At the r²SCAN level, Y2Zn3In3 in Pmmm shows a unscreened plasma energy of free electrons of 5.24 eV, a least unscreened plasma energy over polarisations of 4.88 eV, a lowest plasmon of 12.55 eV, a plasmonic quality −ε1/ε2 at 633 nm of 0.37, a sunlight absorbed by an opaque piece of 34 % and a daylight through a 10 nm film of 15 %.